PbMg₂Cl₆ [P3̄1m] by r2SCAN+rVV10 -> Pb s character of the valence band edge 20 %